Task: estimate the r2SCAN+D4, harmonic, at constant volume result for PtGa2V2Te7 (P3m1).
Answer: constant-volume heat capacity at 298 K (r2SCAN, harmonic approximation) 287 J/(mol K)